Calculated properties

compound, symmetry, system, method, result
VReCo2B2, Pmn21, -, "r2SCAN, from the optical spectrum", intraband plasma frequency 1.82 eV
tetragonal silicon disulfide, -, "(001) in-plane biaxial strain of -4.5%, no out-of-plane cell relaxation", HSE06@PBE, theoretical electronic band gap 3.45 eV
HgGa2Se2, P-3m1, -, r2SCAN+rVV10, magnetization M 0.00 μB per atom
Pd2Al, Pnma, -, r2SCAN meta-GGA, magnetization M 0.00 μB per atom
AgSn3, P-6m2, -, DFT (PBEsol), K0 61 GPa
NaUWO6, P21, -, r2SCAN+U, cell volume per atom 14.0 Å3/atom
MgBe3C2, P4/nmm, -, r2SCAN+rVV10, magnetization M 0.00 μB per atom
Sn3PbO8, Immm, -, DFT (PBEsol), Debye temperature derived from elastic moduli 446.2 K
ScMnNi4, P63mc, -, r2SCAN meta-GGA, calculated density 7.28 g/cm^3; formation energy with respect to competing phases 18 meV/atom; cohesive energy Ec 4.66 eV per atom; density of states at the Fermi level 0.92 per eV per atom
K6Ir2O7, C2/m, -, r2SCAN meta-GGA, cell volume per atom 19.5 Å3/atom
KRh2P2, I4/mmm, -, DFT-LDA, magnetization M 0.00 μB per atom
lithium zinc antimonide (LiZnSb), F-43m, -, HSE06+D3, formation energy from the elements -0.45 eV per atom